Computed values

We ran G0W0 and the Wannier-Mott model, for the lowest exciton, which may be dark or indirect on CsPbI₂Br (Pnma) (on the r2SCAN+rVV10 structure) (remark: with the binding by the Wannier–Mott model) and found that its calculated optical bandgap (Eg^opt) is 3.13 eV.

We ran G0W0 and the Wannier-Mott model, for the lowest exciton, which may be dark or indirect on HgIn₂S₄ (mercury thioindate) (Fd-3m) (on the r2SCAN structure) (remark: estimated for the indirect exciton, with the direct one at 1.72 eV, and with the binding by the Wannier–Mott model) and found that its calculated optical bandgap (Eg^opt) is 1.47 eV. Experimentally, it has a band gap of 2.0 eV (spinel, 300 K, direct, optical).